With GGA-PBEsol, we obtain for Ti4AlC2As (space group P-6m2, No. 187) a unit-cell volume (Z = 1) of 106.3 Å³.
With LDA, we obtain for SrLa3 (space group Pm-3m, No. 221) a unit cell volume (4 atoms) of 141.3 Å³.
With r²SCAN, we obtain for YNiLiSi2 (space group I-4m2, No. 119) a unit cell volume of 155.3 Å³ and a number of formula units Z of 2.
Calculations on InB4PSb2As2 (space group P1, No. 1) with r2SCAN+rVV10 yield a volume of the unit cell of 171.1 Å³, a number of atoms in the cell of 10 and a volume per atom of 17.11 Å³.
Calculations on Sr3Al2S6 (space group I4/mmm) with TM yield a volume of the conventional unit cell (22 atoms) of 504.4 Å³.
With GAM, we obtain for TiNi2Al3 (space group P4/mmm, No. 123) a volume of the unit cell (6 atoms) of 79.73 Å³ and a volume per atom of 13.29 Å³.
With GGA-PBEsol, we obtain for NaNbO3 (space group C2/c, No. 15) a unit-cell volume (40 atoms) of 552.8 Å³.
Calculations on CaAlCl5 (space group C2/c, No. 15) with r2SCAN+rVV10 yield a conventional cell volume of 812.3 Å³, a number of formula units Z of 4 and a volume per atom of 29.01 Å³.
Calculations on Ca2VO3 (space group P-3m1, No. 164) with r²SCAN yield a unit cell volume of 73.02 Å³, a number of atoms in the cell of 6 and a volume per atom of 12.17 Å³.
With PET-OMat-S (machine-learned potential), we obtain for Ni2CuAl4 (space group I4/mmm, No. 139) a unit-cell volume of 190.6 Å³ and a number of atoms in the cell of 14.
With r²SCAN, we obtain for CsNaPdH2 (space group I4mm, No. 107) a volume of the unit cell of 224.9 Å³, a number of atoms in the cell of 10 and a volume per atom of 22.49 Å³.
With RPBE, we obtain for CsCl-type ScAu a cell volume (2 atoms) of 40.66 Å³.
With GGA-PBE, we obtain for KF (space group Fm-3m, No. 225) a unit cell volume of 159.4 Å³, a number of atoms in the cell of 8 and a volume per atom of 19.92 Å³.
Calculations on CaPdGa (space group P21/c, No. 14) with HSE12s yield a cell volume V of 254.4 Å³ and a number of formula units Z of 4.
With HSE, we obtain for Ruddlesden-Popper Sr3Hf2O7 (space group Cmc21, No. 36) a unit-cell volume (48 atoms) of 699.4 Å³.
With SevenNet-0 (machine-learned potential), we obtain for Ag2ScAlO4 (space group P2/m, No. 10) a cell volume (Z = 1) of 102.0 Å³.
Calculations on MoSSe (space group P63mc, No. 186) with PBE+D3(BJ) yield a unit cell volume of 110.5 Å³ and a number of formula units Z of 2.
With AM05, we obtain for ZrSiGe (space group Pm, No. 6) a volume of the conventional unit cell of 102.3 Å³ and a number of atoms in the cell of 6.
Calculations on PbYBiZrO6 (space group Pc, No. 7) with r2SCAN+rVV10 yield a conventional cell volume of 298.8 Å³ and a number of atoms in the cell of 20.
With LDA, we obtain for TiSi3O8 (space group R3m, No. 160) a volume of the conventional unit cell (hexagonal axes, 36 atoms) of 655.3 Å³ and a volume per atom of 18.20 Å³.
With PET-OMAD-S (machine-learned potential), we obtain for BaPtSi3 (space group I4mm, No. 107) a unit cell volume (Z = 2) of 192.5 Å³.
With PET-OMAD-S (machine-learned potential), we obtain for WAl (space group Pm-3m, No. 221) a volume of the unit cell of 29.90 Å³, a number of formula units Z of 1 and a volume per atom of 14.95 Å³.
With SevenNet-0 (machine-learned potential), we obtain for Y3Cu2Pd2Ga4 (space group Cm, No. 8) a volume of the conventional unit cell of 414.3 Å³ and a number of atoms in the cell of 22.
Calculations on C5H9N3O2 (space group P21/c, No. 14) with r2SCAN+rVV10 yield a cell volume of 649.8 Å³ and a number of formula units Z of 4.
Calculations on RbNiF3 (space group P63/mmc) with r2SCAN+U yield a cell volume V of 157.3 Å³ and a number of atoms in the cell of 10.
Calculations on C15 ZrZn2 with r2SCAN+SOC yield a volume of the conventional unit cell of 395.8 Å³, a number of formula units Z of 8 and a volume per atom of 16.49 Å³.
With optB88-vdW, we obtain for rutile-type PdF2 (space group P42/mnm) a conventional cell volume of 84.01 Å³ and a number of formula units Z of 2.
Calculations on NiAs-type NiTe (space group P63/mmc) with GGA-PBEsol yield a unit cell volume of 70.73 Å³, a number of atoms in the cell of 4 and a volume per atom of 17.68 Å³.
Calculations on InI (space group Cmcm, No. 63) with r²SCAN yield a unit-cell volume (8 atoms) of 302.9 Å³.
With HSE, we obtain for SrCuPtGa2 (space group I-4m2, No. 119) a unit cell volume (Z = 2) of 200.5 Å³ and a volume per atom of 20.05 Å³.
With r²SCAN, we obtain for CrN (space group P63/mmc, No. 194) a cell volume V (Z = 2) of 35.36 Å³.
Calculations on CoZnO2 (space group R-3m, No. 166) with PET-OMat-S (machine-learned potential) yield a unit-cell volume (hexagonal axes, 12 atoms) of 120.4 Å³ and a volume per atom of 10.03 Å³.